In2PAs (No. 156)
functional: DFT (PBEsol)
unit cell volume: 107.1 Å³
number of formula units Z: 1
volume per atom: 26.77 Å³

Co3Be13Al2 (I-4m2)
functional: r2SCAN meta-GGA
volume of the unit cell (Z = 2): 305.6 Å³